First-principles data

Al₂Cu₂PtIrHf₂ [P4̄m2] by PET-MAD-S 1.6 (machine-learned potential) -> unit cell volume 123.2 Å³, number of atoms in the cell 8, volume per atom 15.40 Å³